With Boltzmann equation in the hybrid HSE06, we obtain for LiBe₂GaSe₄ (space group I4̄) (temperature: 300) a mean lattice thermal conductivity at 300 K by the Boltzmann equation in HSE06 of 19.70 W/(m K), a lattice thermal conductivity in its worst direction at 300 K by the Boltzmann equation in HSE06 of 18.05 W/(m K), a ratio of the best direction's lattice thermal conductivity to the worst's at 300 K by the Boltzmann equation in HSE06 of 1.14, a mean width of the phonons, as a share of their frequency, at 300 K by the Boltzmann equation in HSE06 of 0.68 % and a share of the lattice thermal conductivity that is tunnelling between modes at 300 K by the Boltzmann equation in HSE06 of 0.32 %.

With Boltzmann equation in the hybrid HSE06, we obtain for Ge3P4 (space group P-43m) (temperature: 300) a mean lattice thermal conductivity at 300 K by the Boltzmann equation in HSE06 of 24.74 W/(m K), a lattice thermal conductivity in its worst direction at 300 K by the Boltzmann equation in HSE06 of 24.74 W/(m K), a ratio of the best direction's lattice thermal conductivity to the worst's at 300 K by the Boltzmann equation in HSE06 of 1.00, a mean width of the phonons, as a share of their frequency, at 300 K by the Boltzmann equation in HSE06 of 0.28 % and a share of the lattice thermal conductivity that is tunnelling between modes at 300 K by the Boltzmann equation in HSE06 of 0.53 %.

Calculations on Zn₂AlTaN₄ (space group I4̄2m) (temperature: 300) with Boltzmann equation in the hybrid HSE06 yield a mean lattice thermal conductivity at 300 K by the Boltzmann equation in HSE06 of 44.34 W/(m K), a lattice thermal conductivity in its worst direction at 300 K by the Boltzmann equation in HSE06 of 41.88 W/(m K), a ratio of the best direction's lattice thermal conductivity to the worst's at 300 K by the Boltzmann equation in HSE06 of 1.09, a mean width of the phonons, as a share of their frequency, at 300 K by the Boltzmann equation in HSE06 of 0.78 % and a share of the lattice thermal conductivity that is tunnelling between modes at 300 K by the Boltzmann equation in HSE06 of 0.31 %.

Calculations on Li2CuTaTe4 (space group P-42m) (temperature: 300) with Boltzmann equation in the hybrid HSE06 yield a mean lattice thermal conductivity at 300 K by the Boltzmann equation in HSE06 of 2.91 W/(m K), a lattice thermal conductivity in its worst direction at 300 K by the Boltzmann equation in HSE06 of 1.98 W/(m K), a ratio of the best direction's lattice thermal conductivity to the worst's at 300 K by the Boltzmann equation in HSE06 of 2.41, a mean width of the phonons, as a share of their frequency, in HSE06 at 300 K of 2.6 % and a share of the lattice thermal conductivity that is tunnelling between modes at 300 K by the Boltzmann equation in HSE06 of 1.25 %.